{"formula": "BaZnGa2Sn", "sg": "Imm2", "xc": "r2SCAN meta-GGA", "color coordinate L*": 80, "a* value": 1, "color parameter b*": -3, "CIELAB chroma C*": 3}
{"formula": "Fe5Ge", "sg": "P-3m1", "xc": "r2SCAN meta-GGA", "bulk resistivity times mean free path along the axis where the product is largest [×10⁻¹⁶ Ω m²]": 16.0, "degree of transport spin polarisation [%]": 75}